Simulation summary

At the PBEsol+DMFT level, substitutional Ru on the Fe site (8-fold site) in trigonal Al₂Fe₃Si in #164 (substituted fraction x = 1/27) shows a largest long-lived d-shell local moment in the paramagnetic state of 0.377 Bohr magnetons and a largest instantaneous d-shell moment m_inst of 1.653 Bohr magnetons.

At the PBEsol+DMFT level, Ti3Cu4 in I4/mmm shows a largest long-lived d-shell local moment in the paramagnetic state of 0.373 Bohr magnetons, a largest instantaneous d-shell moment m_inst of 1.698 Bohr magnetons and a quasiparticle mass renormalisation of 1.332.

According to PBEsol+DMFT, A15 AuV₃ in #223 has a largest long-lived d-shell local moment in the paramagnetic state of 0.539 Bohr magnetons, a largest instantaneous d-shell moment m_inst of 1.996 Bohr magnetons and a quasiparticle mass renormalisation of 1.527.

At the PBEsol+DMFT level, trigonal Pt₉NiMn₂ in #164 (+2.4% isotropic strain within the (0001) plane) shows a largest long-lived d-shell local moment in the paramagnetic state of 3.953 Bohr magnetons and a largest instantaneous d-shell moment m_inst of 4.060 Bohr magnetons.

At the PBEsol+DMFT level, a neutral Ar interstitial in Ti8CN4 in R-3m (26-atom cell) shows a largest long-lived d-shell local moment in the paramagnetic state of 0.166 Bohr magnetons and a largest instantaneous d-shell moment m_inst of 1.579 Bohr magnetons.

At the PBEsol+DMFT level, a (010) slab of monoclinic HfBi₂FeO₆ in #14 (film thickness 12.0 Å) shows a largest long-lived d-shell local moment in the paramagnetic state of 3.845 Bohr magnetons and a largest instantaneous d-shell moment m_inst of 3.874 Bohr magnetons.

At the PBEsol+DMFT level, tetragonal NiTa₂ in #139 (cell parameters taken from Ta₂Pt) shows a largest long-lived d-shell local moment in the paramagnetic state of 0.083 Bohr magnetons, a largest instantaneous d-shell moment m_inst of 1.055 Bohr magnetons and a quasiparticle mass renormalisation of 1.105.

At the PBEsol+DMFT level, tetragonal Ir₆FeCr in #123 (superlattice, 1/1 stacking) shows a largest long-lived d-shell local moment in the paramagnetic state of 1.688 Bohr magnetons, a largest instantaneous d-shell moment m_inst of 2.329 Bohr magnetons and a quasiparticle mass renormalisation of 1.960.

At the PBEsol+DMFT level, orthorhombic CoMn₅ in #65 shows a largest long-lived d-shell local moment in the paramagnetic state of 0.829 Bohr magnetons, a largest instantaneous d-shell moment m_inst of 2.213 Bohr magnetons and a quasiparticle mass renormalisation of 1.983.

According to PBEsol+DMFT, trigonal Mo₃HfC₂N₂ in #156 has a largest long-lived d-shell local moment in the paramagnetic state of 0.088 Bohr magnetons, a largest instantaneous d-shell moment m_inst of 1.734 Bohr magnetons and a quasiparticle mass renormalisation of 1.095.

According to PBEsol+DMFT, TaCo7 in Fm-3m has a largest long-lived d-shell local moment in the paramagnetic state of 0.807 Bohr magnetons, a largest instantaneous d-shell moment m_inst of 1.668 Bohr magnetons and a quasiparticle mass renormalisation of 1.930.

According to PBEsol+DMFT, Pb substituting for Sn in D019 Ti3Sn in P63/mmc (25% Pb) has a largest long-lived d-shell local moment in the paramagnetic state of 0.284 Bohr magnetons and a largest instantaneous d-shell moment m_inst of 1.700 Bohr magnetons.

According to PBEsol+DMFT, tetragonal Cu₄Ni₅Ru in #123 has a largest long-lived d-shell local moment in the paramagnetic state of 0.287 Bohr magnetons, a largest instantaneous d-shell moment m_inst of 1.568 Bohr magnetons and a quasiparticle mass renormalisation of 1.726.

According to PBEsol+DMFT, austenite (Fe) (uniaxially strained by -1.5% along [110]) has a largest long-lived d-shell local moment in the paramagnetic state of 1.807 Bohr magnetons, a largest instantaneous d-shell moment m_inst of 2.409 Bohr magnetons and a quasiparticle mass renormalisation of 4.529.

At the PBEsol+DMFT level, Ca2Rh3Mg in R-3m shows a largest long-lived d-shell local moment in the paramagnetic state of 0.102 Bohr magnetons, a largest instantaneous d-shell moment m_inst of 1.066 Bohr magnetons and a quasiparticle mass renormalisation of 1.196.

At the PBEsol+DMFT level, tetragonal CrHf₈ in #139 shows a largest long-lived d-shell local moment in the paramagnetic state of 0.815 Bohr magnetons, a largest instantaneous d-shell moment m_inst of 2.096 Bohr magnetons and a quasiparticle mass renormalisation of 1.157.

According to PBEsol+DMFT, Cu3Au-type SnNi₃ has a largest long-lived d-shell local moment in the paramagnetic state of 0.088 Bohr magnetons, a largest instantaneous d-shell moment m_inst of 0.985 Bohr magnetons and a quasiparticle mass renormalisation of 1.605.

At the PBEsol+DMFT level, Tl-2212 (Tl₂Cu₂CaBa₂O₈) (external pressure of 16 GPa) shows a largest long-lived d-shell local moment in the paramagnetic state of 0.095 Bohr magnetons, a largest instantaneous d-shell moment m_inst of 0.716 Bohr magnetons and a quasiparticle mass renormalisation of 1.317.

According to PBEsol+DMFT, PdPt2NiGe2 in P3m1 (-1.5% uniaxial strain along [1-100]) has a largest long-lived d-shell local moment in the paramagnetic state of 0.050 Bohr magnetons, a largest instantaneous d-shell moment m_inst of 0.963 Bohr magnetons and a quasiparticle mass renormalisation of 1.110.

At the PBEsol+DMFT level, tetragonal Al₂Au₃Fe in #123 shows a largest long-lived d-shell local moment in the paramagnetic state of 2.581 Bohr magnetons and a largest instantaneous d-shell moment m_inst of 2.737 Bohr magnetons.

At the PBEsol+DMFT level, orthorhombic NbRbS₃ in #36 shows a largest long-lived d-shell local moment in the paramagnetic state of 0.036 Bohr magnetons and a largest instantaneous d-shell moment m_inst of 1.643 Bohr magnetons.

According to PBEsol+DMFT, a (110) slab of orthorhombic Co₂Si (film thickness 5.8 Å) has a largest long-lived d-shell local moment in the paramagnetic state of 0.826 Bohr magnetons, a largest instantaneous d-shell moment m_inst of 1.540 Bohr magnetons and a quasiparticle mass renormalisation of 2.086.

According to PBEsol+DMFT, substitutional Sn on the Cr site in rhombohedral VCr₃MgS₈ in #160 (substituted fraction x = 1/6) has a largest long-lived d-shell local moment in the paramagnetic state of 3.076 Bohr magnetons and a largest instantaneous d-shell moment m_inst of 3.307 Bohr magnetons.

According to PBEsol+DMFT, Na2CuSbS4 in Amm2 (-1.5% biaxial strain in the (001) plane) has a largest long-lived d-shell local moment in the paramagnetic state of 0.062 Bohr magnetons, a largest instantaneous d-shell moment m_inst of 0.432 Bohr magnetons and a quasiparticle mass renormalisation of 1.022.